{"formula": "Na2SrGeS4", "sg": "R3c, #161", "xc": "hybrid DFT (HSE06)", "unit cell volume (hexagonal axes, Z = 18) [Å³]": 3406}
{"formula": "HfNi3Si4", "sg": "Pm, #6", "xc": "PET-OMat-S (machine-learned potential)", "unit cell volume (8 atoms) [Å³]": 110.9}
{"formula": "TaMnFe4Ge2", "sg": "R-3m, #166", "xc": "DFT-PBE", "unit cell volume (hexagonal axes, 24 atoms) [Å³]": 294.5, "volume per atom [Å³]": 12.27}
{"formula": "LiLa2Ni2N3", "sg": "Immm, #71", "xc": "DFT (r2SCAN)", "unit cell volume [Å³]": 266.2, "number of formula units Z": 2}